Calculated properties

| compound | space group | functional | result |
|---|---|---|---|
| C16H8F3I3N2 | Pc | r2SCAN+rVV10 | C 2p orbital occupancy per atom 2.7; normalized first moment of the occupied C 2p projected density of states about the VBM -5.31 eV; H 1s orbital occupancy per atom 0.7; normalized first moment of the occupied H 1s projected density of states about the VBM -6.20 eV; N 2p orbital occupancy per atom 3.6; normalized first moment of the occupied N 2p projected density of states about the VBM -4.01 eV |
| Na2PbHfCl8 | P2/m | r2SCAN+rVV10 | Pb 6s orbital occupancy per atom 2.0; normalized first moment of the occupied Pb 6s projected density of states about the VBM -6.34 eV; Pb 6p orbital occupancy per atom 1.2; Hf 5d orbital occupancy per atom 2.4; Cl 3p orbital occupancy per atom 5.5; normalized first moment of the occupied Cl 3p projected density of states about the VBM -2.54 eV |
| VCoNiIr | Pmmm | r2SCAN | V 3d orbital occupancy per atom 3.9; normalized first moment of the occupied V 3d projected density of states about EF -2.93 eV; Co 3d orbital occupancy per atom 7.8; normalized first moment of the occupied Co 3d projected density of states about EF -2.66 eV; Ni 3d orbital occupancy per atom 8.8; normalized first moment of the occupied Ni 3d projected density of states about EF -2.43 eV |
| CuCr2S4 | Pnma | r2SCAN | Cu 3d orbital occupancy per atom 9.5; normalized first moment of the occupied Cu 3d projected density of states about EF -2.63 eV; Cr 3d orbital occupancy per atom 4.7; normalized first moment of the occupied Cr 3d projected density of states about EF -2.52 eV; S 3p orbital occupancy per atom 4.7; normalized first moment of the occupied S 3p projected density of states about EF -3.46 eV |